First-principles data

| Formula | Space group | Theory | Result |
|---|---|---|---|
| Sc₂YP₃ | P4/mmm, tetragonal | DFT-LDA | volume of the unit cell (Z = 2) 227.4 Å³ |
| magnesium metasilicate (MgSiO₃) | C2/m, monoclinic | PET-OMat-S+D3(BJ) (machine-learned potential) | volume of the unit cell 183.9 Å³; number of atoms in the cell 20 |
| BiKSTe | P2₁/m, monoclinic | GGA-PBEsol | volume of the unit cell (Z = 2) 247.7 Å³ |
| L12 AlPt₃ | - | r²SCAN | volume of the unit cell (Z = 1) 58.91 Å³ |
| Zr4TiZn5 | P4/mmm | SevenNet-0 (machine-learned potential) | volume of the unit cell 181.0 Å³; number of formula units Z 1 |
| 4H-silicon carbide | - | GGA-PBEsol | volume of the unit cell 82.67 Å³; number of atoms in the cell 8 |
| ZnV₃C₂ | P6₃/mmc, hexagonal | r2SCAN+rVV10 | volume of the unit cell (12 atoms) 129.8 Å³ |
| SnPbTl₂IBr₅ | Pmmm, orthorhombic | MACE-MPA-0 (machine-learned potential) | volume of the unit cell 429.6 Å³; number of atoms in the cell 10 |
| γ-copper(I) bromide | - | PET-OMat-S (machine-learned potential) | volume of the unit cell 185.4 Å³; number of formula units Z 4; volume per atom 23.17 Å³ |
| In₇AgY₈O₂₄ | P1̄, triclinic | r2SCANh | volume of the unit cell (40 atoms) 516.0 Å³ |
| germanium (Ge) | - | GFN1-xTB (tight binding) | volume of the unit cell 195.1 Å³; number of atoms in the cell 8 |
| RbScAs2O7 | P21/c | r²SCAN | volume of the unit cell (Z = 4) 706.2 Å³ |